First-principles data

monoclinic barium bismuthate (space group C2/m) by r2SCAN -> unit-cell volume 331.4 Å³, number of atoms in the cell 20
SnGe3 (space group R3m) by PBEsol -> unit-cell volume (hexagonal axes, 12 atoms) 308.6 Å³